Computed values

We ran r2SCAN + SOC on n-type conduction in Sr3Al2O6 [I4/mmm, No. 139] and found that its S (300 K, doping 1e+18 cm⁻³) is -452 μV K⁻¹, its S (300 K, doping 1e+19 cm⁻³) is -261 μV K⁻¹, its S (300 K, doping 1e+20 cm⁻³) is -122 μV K⁻¹ and its S (300 K, doping 1e+21 cm⁻³) is -41 μV K⁻¹.

When holes in CsLaNb2O7 [P4/mmm] is calculated with HSE06 + SOC, the S (300 K, doping 1e+18 cm⁻³) is 685 μV K⁻¹, the S (300 K, doping 1e+19 cm⁻³) is 487 μV K⁻¹, the S (300 K, doping 1e+20 cm⁻³) is 290 μV K⁻¹ and the S (300 K, doping 1e+21 cm⁻³) is 108 μV K⁻¹.

When electrons in TiSn9O20 [C2/m] is calculated with r2SCAN + SOC, the S (300 K, doping 1e+18 cm⁻³) is -324 μV K⁻¹, the S (300 K, doping 1e+19 cm⁻³) is -144 μV K⁻¹ and the S (300 K, doping 1e+20 cm⁻³) is -39 μV K⁻¹.

When hole carriers in SrSm2Al2O7 [I4/mmm, No. 139] is calculated with HSE06, the S (300 K, doping 1e+18 cm⁻³) is 618 μV K⁻¹, the S (300 K, doping 1e+19 cm⁻³) is 420 μV K⁻¹, the S (300 K, doping 1e+20 cm⁻³) is 227 μV K⁻¹ and the S (300 K, doping 1e+21 cm⁻³) is 82 μV K⁻¹.

We ran HSE06 + SOC on n-type conduction in NaHg2O2I [P6_222, No. 180] and found that its S (300 K, doping 1e+18 cm⁻³) is -393 μV K⁻¹, its S (300 K, doping 1e+19 cm⁻³) is -204 μV K⁻¹ and its S (300 K, doping 1e+20 cm⁻³) is -66 μV K⁻¹.

We ran r2SCAN + SOC on hole carriers in PbS2 [I4/mcm, No. 140] (remark: The undoped crystal's own electrons and holes change the coefficient by 10 μV/K or more up to 10¹⁸ per cm³ at 300 K, up to 10¹⁹ at 600 K and up to 10¹⁹ at 900 K, and the second set's often at heavier doping and lower temperature too. Those values, of which some even have their sign reversed, hang on the gap, and on giving electrons and holes the same relaxation time. r2SCAN usually makes a gap too narrow. HSE06 gives these bands a gap of 0.25 eV) and found that its S (300 K, doping 1e+18 cm⁻³) is 15 μV K⁻¹, its S (300 K, doping 1e+19 cm⁻³) is 100 μV K⁻¹ and its S (300 K, doping 1e+20 cm⁻³) is 25 μV K⁻¹.

We ran HSE06 + SOC on hole carriers in AgGaSnTe4 [I-4, No. 82] and found that its S (300 K, doping 1e+18 cm⁻³) is 324 μV K⁻¹, its S (300 K, doping 1e+19 cm⁻³) is 158 μV K⁻¹, its S (300 K, doping 1e+20 cm⁻³) is 83 μV K⁻¹ and its S (300 K, doping 1e+21 cm⁻³) is 40 μV K⁻¹.

We ran r2SCAN + SOC on holes in BaIn [Cmcm] (remark: The undoped crystal's own electrons and holes change the coefficient by 10 μV/K or more up to 10²¹ per cm³ at 300 K, up to 10²¹ at 600 K and up to 10²¹ at 900 K, and the second set's often at heavier doping and lower temperature too. Those values, of which some even have their sign reversed, hang on the overlap, and on giving electrons and holes the same relaxation time. r2SCAN can close a real gap. HSE06 gives these bands no gap) and found that its S (300 K, doping 1e+18 cm⁻³) is 6 μV K⁻¹, its S (300 K, doping 1e+19 cm⁻³) is 6 μV K⁻¹, its S (300 K, doping 1e+20 cm⁻³) is 7 μV K⁻¹ and its S (300 K, doping 1e+21 cm⁻³) is -3 μV K⁻¹.